compound & space group & case & functional & result \\
\hline
orthorhombic V₄Bi₃YO₁₆ & C222, #21 & - & r2SCAN & elastic constant (C11) 295 GPa; elastic constant (C12) 90.1 GPa; elastic constant (C13) 90.9 GPa; elastic constant (C22) 142 GPa; elastic constant (C23) 120 GPa; elastic constant (C33) 143 GPa \\
tetragonal BiRu₂La₅ & I4/mcm, #140 & - & r2SCAN & electrons per atom (filled shells, La 5d) 2.1; band centre from the Fermi level (filled shells, La 5d) -2.04 eV; electrons per atom (filled shells, La 4f) 0.2; band centre from the Fermi level (filled shells, La 4f) -1.86 eV; electrons per atom (filled shells, Ru 4d) 7.3; band centre from the Fermi level (filled shells, Ru 4d) -2.29 eV \\
Sr2La4Sn3O2 & I4/mmm & - & r2SCAN & formation energy -1.68 eV per atom \\
orthorhombic CoTbSi₂ & Cmcm, #63 & - & r2SCAN & unscreened plasma energy of free electrons 4.68 eV; least unscreened plasma energy over polarisations 2.75 eV; lowest plasmon 17.37 eV; sunlight absorbed by an opaque piece 47 %; daylight through a 10 nm film 37 %; width of hyperbolic range 0.00 eV \\
triclinic CuGd₃O₆ & P1̄, #2 & (011̄) face, terminated by half a plane of CuO₂, with GdO beneath & r2SCAN & outer atoms move out from slab middle (Cu) -0.23 Å \\
NaCuTe & P4/nmm & - & r2SCANh & formation energy -0.65 eV per atom \\
tetragonal Bi₂NdO₄Br & P4/mmm, #123 & Bi-site vacancy & r2SCAN with HSE06 band edges & zero phonon line (electron capture at charge +1) 1.20 eV; relaxation energy (electron capture at charge +1) 1.36 eV; mean phonon energy (electron capture at charge +1) 86 meV; classical barrier to nonradiative capture (electron capture at charge +1) 0.00 eV \\
hexagonal PdNi₃CaB & P6/mmm, #191 & - & r2SCAN & shear modulus 63.1 GPa; Young's modulus 165 GPa; Poisson ratio 0.31; density 7.06 g/cm³; hydrostatic bulk modulus 145 GPa; universal anisotropy index 0.16 \\
monoclinic Au₂PdSb₄ & C2/m, #12 & - & r2SCAN & mean Bader basin volume (Pd) 18.6 Å³; mean Bader basin volume (Au) 23.7 Å³; mean Bader basin volume (Sb) 24.9 Å³ \\
Na3AsS3 & P213 & As on S's site & HSE06 & transition level above valence band (0/-1) 1.61 eV; transition level below conduction band (0/-1) 1.82 eV \\
tetragonal ordered Cd₀.₅Zn₀.₅SnAs₂ & I4̄, #82 & - & GW (G0W0 from HSE06) & calculated least direct gap 0.57 eV; quasiparticle weight at valence top 0.75; quasiparticle weight at conduction bottom 0.76; calculated band gap with spin-orbit coupling 0.48 eV; calculated least direct gap with spin-orbit coupling 0.48 eV \\
tetragonal Am₂ZnRaS₅ & I4/mcm, #140 & - & r2SCAN & magnetisation 0.66 T; spin polarisation at Fermi level 100 % \\